{"formula": "CaRuF5", "sg": "P21/c", "xc": "r2SCAN meta-GGA", "energy above the ground-state hull [meV per atom]": 38, "atomization energy per atom [eV atom⁻¹]": 4.68, "mass density [g/cm3]": 3.86}
{"formula": "Ba(OH)Cl·4H2O", "sg": "P-1, no. 2", "xc": "r2SCAN+rVV10", "d_NN(O–H) [Å]": 0.97, "d_NN(H–Cl) [Å]": 2.21, "d_NN(Ba–O) [Å]": 2.74}
{"formula": "AgPdTe4", "sg": "P2/m, no. 10", "xc": "r2SCAN+rVV10", "CIE 1976 lightness": 89, "CIELAB a*": 0.00, "b* coordinate in CIELAB colour space": 1, "C* value in CIELAB color space": 1}
{"formula": "ordered Mn2Se2.5S0.5", "sg": "C2/m, no. 12", "xc": "r2SCAN meta-GGA", "Mn 3d electron count per atom (filled states)": 5.3, "occupied Mn 3d band centre relative to E_F [eV]": -3.62, "Se 4p electron count per atom (filled states)": 4.7, "occupied Se 4p band centre relative to E_F [eV]": -2.98, "S 3p electron count per atom (filled states)": 5.0, "occupied S 3p band centre relative to E_F [eV]": -4.09}
{"formula": "SrPtPoO6", "sg": "P312, no. 149", "case": "neutral V_O, 27-atom cell", "xc": "DFT (PBEsol)", "remark": "doubtful: the cell isn't fully relaxed", "calculated largest gap near E_F [eV]": 1.154, "calculated HOMO-LUMO gap [eV]": 0.479}
{"formula": "Mn2Al", "sg": "Cmcm, no. 63", "xc": "r2SCAN meta-GGA", "worst-axis ρ_0λ [×10⁻¹⁶ Ω m²]": 13.6, "spin polarisation of the current [%]": -38}
{"formula": "MgS(100)/TaON(100) interface", "xc": "r2SCAN+rVV10 with HSE06 band edges", "valence band offset E_v(MgS) − E_v(TaON) [eV]": 0.390, "conduction band offset E_c(MgS) − E_c(TaON) [eV]": 1.15}
{"formula": "FrAtBr2", "sg": "R-3m, no. 166", "xc": "HSE06 hybrid DFT", "calculated electronic band gap [eV]": 2.6}
{"formula": "SrRhSi2", "sg": "P21/m, no. 11", "xc": "r2SCAN meta-GGA", "worst-axis ρ_0λ [×10⁻¹⁶ Ω m²]": 49.7}
{"formula": "NiIn6", "sg": "P4/mmm, no. 123", "case": "Cd_In (site 3 of 3), 1 in 24", "xc": "r2SCAN meta-GGA", "mean dopant-site bond length (CN = 2) [Å]": 2.727}
{"formula": "interface between Mo(110) and Ti-terminated Ti5Si3(0001)", "xc": "r2SCAN+rVV10", "work of separation (WoS) [J m-2]": 3.77, "min(W_sep, 2γ_metal) [J m-2]": 3.77, "contact angle [deg]": 83, "interface spacing [Å]": 1.71}
{"formula": "Sr3La3Zn2RuO12", "sg": "Cm, no. 8", "xc": "HSE06 hybrid DFT", "calculated electronic band gap [eV]": 1.9}
{"formula": "FeCo4Ga", "sg": "C2/m, no. 12", "xc": "r2SCAN meta-GGA", "bulk modulus B_0 [GPa]": 180}
{"formula": "InNbCu4", "sg": "F-43m, no. 216", "xc": "r2SCAN meta-GGA", "ΔH_f [eV atom⁻¹]": 0.1}
{"formula": "ordered Sr0.5Ca0.5Pt2", "sg": "F-43m, no. 216", "xc": "r2SCAN meta-GGA", "ε″ (interband, 3 eV)": 10, "ε″ (interband, 5 eV)": 5.6}
{"formula": "Ni2SnBi", "sg": "Pmmn", "xc": "r2SCAN meta-GGA", "ε″ (interband, 3 eV)": 18, "ε″ (interband, 5 eV)": 6.6}